First-principles data

VCoGe [F-43m] (at 300 K) was studied in r2SCAN, where its median free path (heat carriers) equals 57 nm, its median speed (heat carriers) equals 3.5 km/s and its median lifetime (heat carriers) equals 14 ps. Th3N4 [R-3m, #166] (300 K) was studied in r2SCAN, where its median free path (heat carriers) equals 28 nm, its median speed (heat carriers) equals 2.5 km/s and its median lifetime (heat carriers) equals 13 ps. Ba2H3Br [P-3m1, #164] (300 K) was studied in r2SCAN, where its median free path (heat carriers) equals 12 nm, its median speed (heat carriers) equals 1.6 km/s and its median lifetime (heat carriers) equals 7.4 ps. AgScW2O8 [C2/c] (at 300 K) was studied in r2SCAN, where its median free path (heat carriers) equals 22 nm, its median speed (heat carriers) equals 2.3 km/s and its median lifetime (heat carriers) equals 8.7 ps.